Simulation summary

r²SCAN+U run on cubic potassium cobalt fluoride finished: elastic stiffness constant C11 = 150 GPa, elastic stiffness constant C12 = 48.2 GPa, elastic stiffness constant C44 = 33.3 GPa
r²SCAN+U run on zinc vanadium oxide (ZnV2O4) in I4_1/a finished: elastic stiffness constant C11 = 280 GPa, elastic stiffness constant C12 = 132 GPa, elastic stiffness constant C13 = 151 GPa, elastic stiffness constant C33 = 263 GPa, elastic stiffness constant C44 = 88.3 GPa, elastic stiffness constant C66 = 59.3 GPa
DFT-r2SCAN run on Ta-Ni-Pt compound TaNiPt in Ama2 finished: elastic stiffness constant C11 = 396 GPa, elastic stiffness constant C12 = 147 GPa, elastic stiffness constant C13 = 169 GPa, elastic stiffness constant C22 = 405 GPa, elastic stiffness constant C23 = 194 GPa, elastic stiffness constant C33 = 434 GPa
DFT-r2SCAN run on strontium copper indium phosphide (SrCuInP2) in C2/m finished: elastic stiffness constant C46 = 3.4 GPa
DFT-r2SCAN run on fcc plutonium dihydride finished: elastic stiffness constant C11 = 107 GPa, elastic stiffness constant C12 = 51.0 GPa, elastic stiffness constant C44 = 60.4 GPa
DFT-r2SCAN run on Ca2 Cd1 Cl2 O2 in C2/m finished: elastic stiffness constant C44 = 32.2 GPa, elastic stiffness constant C55 = 19.0 GPa, elastic stiffness constant C66 = 16.0 GPa, elastic stiffness constant C15 = -14.9 GPa, elastic stiffness constant C25 = 0.3 GPa, elastic stiffness constant C35 = -3.3 GPa
DFT-r2SCAN run on Nb-Ni-Rh compound NbNi2Rh in P4/mmm finished: elastic stiffness constant C11 = 366 GPa, elastic stiffness constant C12 = 201 GPa, elastic stiffness constant C13 = 175 GPa, elastic stiffness constant C33 = 350 GPa, elastic stiffness constant C44 = 144 GPa, elastic stiffness constant C66 = 139 GPa
DFT-r2SCAN run on MnPdAu in Cm finished: elastic stiffness constant C11 = 192 GPa, elastic stiffness constant C12 = 141 GPa, elastic stiffness constant C13 = 101 GPa, elastic stiffness constant C22 = 177 GPa, elastic stiffness constant C23 = 121 GPa, elastic stiffness constant C33 = 189 GPa